First-principles data

Crystal; Symmetry; Theory; Intensity reflection coefficient at 450 nm [%]; Intensity reflection coefficient at 550 nm [%]; Intensity reflection coefficient at 633 nm [%]; Intensity reflection coefficient at 650 nm [%]
NiFeV2; P4/mmm, tetragonal; r2SCAN; 52; 53; 55; 55
BiPr2N; P4/nmm, tetragonal; r2SCAN+rVV10; 39; 39; 37; 37